Task: estimate the r2SCAN+rVV10 result for C12H8CuI2N2O4 (P21/c).
Answer: size of the Cu NMR quadrupolar coupling C_Q 24.3 MHz, position of the highest-frequency peak in the copper NQR spectrum 12.5 MHz, electric field gradient (EFG) V_zz at iodine nuclei 134 ×10²¹ V/m², asymmetry parameter η of the I EFG tensor 0.02, size of the I NMR quadrupolar coupling C_Q 2235 MHz and position of the highest-frequency peak in the iodine NQR spectrum 670 MHz

Task: estimate the r2SCAN meta-GGA result for LaMn2GeP (I4mm).
Answer: size of the Mn NMR quadrupolar coupling C_Q 7.28 MHz, position of the highest-frequency peak in the manganese NQR spectrum 2.18 MHz, electric field gradient (EFG) V_zz at germanium nuclei 13.4 ×10²¹ V/m², asymmetry parameter η of the Ge EFG tensor 0.00, size of the Ge NMR quadrupolar coupling C_Q 63.3 MHz and position of the highest-frequency peak in the germanium NQR spectrum 10.6 MHz